Computed values

Q: What does r²SCAN give for the (112̄1) face of ScMoGe (P6̄2m)?
A: The r2SCAN E_ads(H₂, molecular) is -0.48 eV.

Q: What does r²SCAN give for the (101̄) face of Zr₂AlGe (P2₁/m)?
A: The r2SCAN E_ads(H₂, molecular) is -0.34 eV.